Calculated properties

HoCu4Cd in F-43m, (111) surface, ending in half a plane of Cd over 3 Cu | r2SCAN meta-GGA | electron work function: 3.92 eV